Simulation summary

Sr8V6O19 (C2); r²SCAN+U and HSE06 (remark: signs depend on the cell's orientation); piezoelectric stress coefficient (e14): 0.01 C/m²; piezoelectric stress coefficient (e16): 0.09 C/m²; piezoelectric stress coefficient (e21): 0.13 C/m²; piezoelectric stress coefficient (e22): 0.58 C/m²; piezoelectric stress coefficient (e23): 0.12 C/m²; piezoelectric stress coefficient (e25): 0.03 C/m²
MnCo2Pt9 (P4/mmm); HSE06; density of states within about 0.4 eV of the Fermi level: 0.541 states/eV per atom; spin polarisation near the Fermi level: -3.37 %; largest spin moment on one atom: 4.340 μB
In5As3Se3 (Pmm2); r²SCAN + SOC (remark: The undoped crystal's own electrons and holes change the coefficient by 10 μV/K or more up to 10¹⁹ per cm³ at 600 K and up to 10¹⁹ at 900 K, and the second set's often at heavier doping and lower temperature too. Those values, of which some even have their sign reversed, hang on the gap, and on giving electrons and holes the same relaxation time. r2SCAN usually makes a gap too narrow. HSE06 gives these bands a gap of 0.85 eV); undoped Seebeck coefficient (300 K): -570 μV/K; undoped Seebeck coefficient (600 K): -291 μV/K; undoped Seebeck coefficient (900 K): -208 μV/K
tetragonal Mn4Co3Fe (#123); r²SCAN (remark: doubtful); volume: 12 Å³/atom
cubic SiB4As3 (#215), spin-orbit: if heavy; r²SCAN with the coupling to phonons; Sommerfeld coefficient γ in r2SCAN, with any correction for spin-orbit coupling: 5.38 mJ/(mol K²)
orthorhombic YNbPd2Sn2 (#31); r²SCAN + SOC (remark: The undoped crystal's own electrons and holes change the coefficient by 10 μV/K or more up to 10¹⁹ per cm³ at 600 K and up to 10²⁰ at 900 K, and the second set's often at heavier doping and lower temperature too. Those values, of which some even have their sign reversed, hang on the gap, and on giving electrons and holes the same relaxation time. HSE06 gives these bands a gap of 0.54 eV); undoped conductivity over relaxation time (c, 300 K): 0.00079 ×10¹⁸ per Ω m s; undoped conductivity over relaxation time (c, 600 K): 0.15 ×10¹⁸ per Ω m s; undoped conductivity over relaxation time (c, 900 K): 1.2 ×10¹⁸ per Ω m s
orthorhombic U2Tc (#65), (010) facet; RPBE; adsorption energy of whole N2 in RPBE: -0.13 eV
alpha-SnO (P4/nmm), vacancy of O next to interstitial H; r²SCAN (remark: the atom fills the vacancy); binding energy (positive if they attract) (v_O(0) + H_i(+1) → v_O–H_i(+1)): 1.38 eV
orthorhombic CsCdAuS2 (#67), holes; r²SCAN + SOC; Seebeck coefficient at 900 K (doping 1e+18 per cm³): 736 μV/K; Seebeck coefficient at 900 K (doping 1e+19 per cm³): 538 μV/K; Seebeck coefficient at 900 K (doping 1e+20 per cm³): 342 μV/K; Seebeck coefficient at 900 K (doping 1e+21 per cm³): 156 μV/K
rhombohedral ordered Mg0.5Zn4.5Ag (#166); r²SCAN; states at the Fermi level: 0.18 per eV per atom
hexagonal VMo3Se8 (#187); r²SCAN+rVV10; mean Bader charge (V): 1.36 e; mean Bader charge (Mo): 1.06 e; mean Bader charge (Se): -0.57 e
CaSn5Se6 (C2/m); r²SCAN+rVV10; bulk over shear modulus: 1.77; longitudinal sound speed: 4.09 km/s; transverse sound speed: 2.32 km/s; mean sound speed: 2.58 km/s; Debye temperature: 257 K; minimum lattice thermal conductivity: 0.54 W/(m K)